DFT results

Task: estimate the DFT-PBEsol result for Ru7Al [Fm-3m].
Answer: unit cell volume (32 atoms) 429.9 Å³ and volume per atom 13.43 Å³

Q: What does non-SCC DFTB (tight binding) give for 24R-silicon carbide [R3m]?
A: The unit cell volume (hexagonal axes, Z = 24) is 505.9 Å³.

Task: estimate the hybrid DFT (HSE06) result for Cu₂AgPS₄ [Pmn2₁].
Answer: volume of the unit cell (16 atoms) 302.2 Å³

Q: What does r2SCAN+rVV10 give for iron [I4/mmm]?
A: The unit cell volume (2 atoms) is 22.47 Å³.

Q: What does PBE+U give for Ca4Ni6O13 [Fmm2]?
A: The volume of the unit cell (Z = 4) is 1464 Å³ and the volume per atom is 15.91 Å³.

Task: estimate the DFT (r2SCAN) result for Bi₂Sr₂O₂S₃ [C2/m].
Answer: unit cell volume 411.7 Å³ and number of formula units Z 2

Q: What does DFT (r2SCAN) give for GaKPo₂ [I4/mcm]?
A: The conventional cell volume (Z = 4) is 559.8 Å³ and the volume per atom is 34.99 Å³.

Task: estimate the DFT-PBEsol result for Hf3ZrTi2Au3Cu3 [Cmm2].
Answer: unit cell volume (24 atoms) 405.1 Å³

Q: What does PET-MAD-S 1.6 (machine-learned potential) give for GaAlF₆ [R-3]?
A: The unit-cell volume (hexagonal axes) is 264.5 Å³ and the number of atoms in the cell is 24.

Task: estimate the PET-OMat-S (machine-learned potential) result for HgKLiTe [F-43m].
Answer: volume of the unit cell 484.0 Å³ and number of formula units Z 4

Task: estimate the TPSS result for tantalum nitride [P6₃mc].
Answer: conventional cell volume (4 atoms) 52.27 Å³

Q: What does hybrid DFT (HSE06) give for Cd3Zn2S4Te [Imm2]?
A: The volume of the unit cell is 493.1 Å³, the number of formula units Z is 2 and the volume per atom is 24.65 Å³.

Task: estimate the DFT (r2SCAN) result for delafossite copper gallium oxide [R-3m].
Answer: unit cell volume (hexagonal axes) 130.7 Å³ and number of atoms in the cell 12

Task: estimate the DFT (r2SCAN) result for Zr3FeH8 [Pm-3m].
Answer: volume of the unit cell (Z = 1) 102.1 Å³

Task: estimate the r2SCAN-L result for defect chalcopyrite mercury gallium selenide [I-4].
Answer: unit cell volume (Z = 2) 368.9 Å³

Task: estimate the DFT (r2SCAN) result for RhIr [R-3m].
Answer: volume of the conventional unit cell (hexagonal axes, Z = 3) 83.71 Å³